First-principles data

formula & space group & theory & result & measured \\
\hline
RbPd2P2 & C2/c & r2SCAN, from the Fermi surface & average plasma frequency ω_p 3.36 eV & - \\
CrBF₅ & C2/c, monoclinic & r2SCAN+U & atomic volume 13.7 Å^3/atom & - \\
Eu2Ir3Ga9 & Cmcm & r²SCAN & computed band gap including spin-orbit coupling 0.00 eV & - \\
infinite-layer CuCaO₂ & - & HSE06 & largest unsigned sphere-projected magnetic moment among copper sites 0.64 Bohr magnetons & ordered moment = 0.51 μB (for Cu) \\